DFT results

Formula; Symmetry; Case; Theory; me* [mₑ]
C4H12Si; No. 62; pressurized to 4 GPa; r²SCAN+D4; 0.59
TlScGeCl6; No. 149; -; r²SCAN+rVV10; 9.40